{"compound": "AlLa3O", "space_group": "No. 123", "method": "DFT (PBEsol)", "computed band gap [eV]": 0.00}
{"compound": "Al3Cr8C", "space_group": "No. 89", "method": "AM05", "computed band gap [eV]": 0.00}
{"compound": "In2Ga5P7", "space_group": "R3m", "method": "PBE0", "computed band gap [eV]": 2.50}
{"compound": "mercury sulfide (HgS)", "space_group": "No. 186", "method": "HSE06 hybrid DFT", "computed band gap [eV]": 0.37, "lab value": "HgS (cinnabar (alpha), P3121): band gap 2.1 eV (direct)"}
{"compound": "lead zirconate (PbZrO3)", "space_group": "No. 8", "method": "GW (G0W0@r2SCAN)", "computed band gap [eV]": 4.02}
{"compound": "TiZr3Ba4O12", "space_group": "No. 123", "method": "r2SCAN meta-GGA", "computed band gap [eV]": 2.24}
{"compound": "ZnFe3", "space_group": "No. 225", "method": "HSE06 hybrid DFT", "computed band gap [eV]": 0.00}
{"compound": "SrUO8Se2", "space_group": "No. 2", "method": "HSE06 hybrid DFT", "computed band gap [eV]": 3.77}
{"compound": "Cd2Be4S5Se", "space_group": "R3m", "method": "r2SCAN meta-GGA", "computed band gap [eV]": 2.33}
{"compound": "MgIn2CrF6", "space_group": "I4/mmm", "method": "HSE06 hybrid DFT", "computed band gap [eV]": 2.40}
{"compound": "SrLaFe2O6", "space_group": "P21/m", "method": "HSE06 hybrid DFT", "computed band gap [eV]": 0.00}
{"compound": "Mg2CdZn2Se5", "space_group": "Imm2", "method": "DD-r2SCANH", "computed band gap [eV]": 3.09}
{"compound": "Au2Sb", "space_group": "Fm-3m", "method": "HSEsol", "computed band gap [eV]": 0.00}
{"compound": "NaCN", "space_group": "Cc", "method": "evGW0@PBEsol", "computed band gap [eV]": 9.26}
{"compound": "Pd3K4Cs2C6", "space_group": "No. 20", "method": "r2SCAN meta-GGA", "computed band gap [eV]": 1.67}
{"compound": "MnP-type iridium monosilicide", "method": "r2SCAN+D3", "computed band gap [eV]": 0.00}